yttrium bismuth oxide Y3BiO6 (R-3, rhombohedral), absolute temperature 300 K by r²SCAN -> isochoric volumetric heat capacity 2.23 MJ/(m³ K), cubic anharmonic force as a percentage of the harmonic force at classical thermal displacements 15
CsZn2(BO3)Cl2 (R32, rhombohedral), absolute temperature 300 K by r²SCAN -> isochoric volumetric heat capacity 1.39 MJ/(m³ K)